Calculated properties

At the DFT-r2SCAN level, VCrGaN (P-3m1) shows a V 3d PDOS per atom integrated over occupied states of 3.8, a centre of gravity of the occupied V 3d states with respect to the Fermi energy of -2.56 eV, a Cr 3d PDOS per atom integrated over occupied states of 4.8, a centre of gravity of the occupied Cr 3d states with respect to the Fermi energy of -2.62 eV, a Ga 4s PDOS per atom integrated over occupied states of 1.1 and a centre of gravity of the occupied Ga 4s states with respect to the Fermi energy of -6.84 eV.